- ZnInGaO4 in R3m, Pb on Zn's site: DD-RSH-CAM (remark: further charges may be stable) zero-phonon line energy E_ZPL for capture of a hole by the defect with charge +1 3.08 eV, lattice reorganization energy λ (h⁺ capture, initial q = +1) 1.12 eV, mean phonon energy of the q → q + 1 hole-capture transition with q = +1 66 meV, Huang–Rhys factor S (lower bound, hole capture, q = +1) 17.0, classical activation barrier to radiationless hole capture at a centre of charge +1 0.85 eV, PL peak position for radiative hole capture by the +1 charge state 1.95 eV
- C4H6AgN3 in I-42d, N vacancy (VN), Wyckoff 8d, x = 0.02, y = 0.25, z = 0.12: r2SCAN+rVV10 with HSE06 band edges zero-phonon line energy E_ZPL for capture of a hole by the defect with charge -1 2.82 eV, lattice reorganization energy λ (h⁺ capture, initial q = -1) 0.43 eV, mean phonon energy of the q → q + 1 hole-capture transition with q = -1 109 meV, PL peak position for radiative hole capture by the -1 charge state 2.39 eV, emission linewidth at 300 K for hole capture by the -1 charge state 0.52 eV
- LiNbCl6 in R-3, W replacing Nb (WNb): r2SCAN+rVV10 with HSE06 band edges (remark: The perfect crystal gains by a distortion that a defect or a carrier set off in another calculation, so it is probably unstable at 0 K, and these numbers are for the undistorted form) zero-phonon line energy E_ZPL for capture of a hole by the defect with charge 0 2.08 eV, lattice reorganization energy λ (h⁺ capture, initial q = 0) 0.54 eV, mean phonon energy of the q → q + 1 hole-capture transition with q = 0 38 meV, Huang–Rhys factor S (lower bound, hole capture, q = 0) 14.3, classical activation barrier to radiationless hole capture at a centre of charge 0 1.10 eV, PL peak position for radiative hole capture by the 0 charge state 1.54 eV
- β-AgVO3 in Cm, Cl replacing O (Cl(O)), 2a position with (x, y, z) = (0.43, 0, 0.85): r2SCAN with HSE06 band edges (remark: further charges may be stable) zero-phonon line energy E_ZPL for capture of a hole by the defect with charge 0 1.43 eV, lattice reorganization energy λ (h⁺ capture, initial q = 0) 0.47 eV, mean phonon energy of the q → q + 1 hole-capture transition with q = 0 74 meV, Huang–Rhys factor S (lower bound, hole capture, q = 0) 6.4, PL peak position for radiative hole capture by the 0 charge state 0.95 eV